Formula, Space group, System, Method, Remark, Bulk elastic modulus [GPa], expt.
C5H18N2O21Se6V3, P1, -, r2SCAN+U+rVV10, -, 32, -
manganese titanium selenide (MnTiSe3), P21/m, -, r2SCAN+rVV10, -, 38, -
intermetallic Pd5AgAu4, P4/mmm, -, DFT-r2SCAN, -, 164, -
intermetallic CaIrPd, Imma, -, DFT-r2SCAN, -, 140, -
Y2AlTeSeBr3Cl2, C2/c, -, DFT-r2SCAN, -, 10, -
molybdenum gallium carbide (Mo2GaC), C2/m, -, DFT-r2SCAN, -, 201, -
intermetallic Ni3Cu7, C2/m, -, EAM (force field), -, 151, -
RbP5, Pmc21, -, r2SCAN+rVV10, -, 26, -
SnHg2STe2, P3m1, -, SG4, -, 34, -
CaTiAs2O8, P-3, -, MACE-MPA-0 (machine-learned potential), doubtful, 82, -
intermetallic Ba4Ag2Au, C2/m, -, DFT-r2SCAN, -, 18, -
ullmannite-type BiIrSe, -, -, DFT-r2SCAN, -, 128, -
ThB4, P4/mbm, -, DFT-r2SCAN, -, 204, -
intermetallic ZrRh36Sn23, R3, -, DFT-r2SCAN, -, 161, -
intermetallic VCuCd2, P4/mmm, lattice fixed to that of VCuGa2, PET-OMat-S (machine-learned potential), "doubtful: a control may not isolate what it is meant to, or may not be quite as described", 290, -
intermetallic La4In, I4/m, -, DFT-r2SCAN, -, 36, -
intermetallic Mn2Fe, C2/c, -, MEAM (force field), -, 143, -
potassium vanadium bromide (KVBr6), F-43m, -, DFT-PBEsol, -, 11, -
pyrite-type ZnF2, -, -, DFT-r2SCAN, -, 132, ZnF2 (P42/mnm): bulk modulus = 105 GPa
C10H15N3O2, P2/c, -, r2SCAN+rVV10, -, 13, -
CdSnMo2O6, R3, -, r2SCAN+U, -, 180, -
PdUSe3, Pnma, -, DFT-r2SCAN, -, 69, -
magnesium zinc telluride (MgZn5Te6), P3m1, -, PET-OMAD-S (machine-learned potential), -, 46, -
titanium chromium arsenide (TiCrAs), P-62m, -, DFT-r2SCAN, -, 116, -